Calculated properties

| Formula | Symmetry | Theory | Average volume per atom [Å^3/atom] |
|---|---|---|---|
| La$_8$Sn$_5$S | I-4 | r2SCAN | 32.7 |
| LaTiRh | P4/nmm | r2SCAN | 22.1 |
| Sc$_3$CuAl$_2$ | P4/mmm | r2SCAN+rVV10 | 18.4 |
| In$_4$Pd$_6$SnPb | C2/m | HSE06 | 18.1 |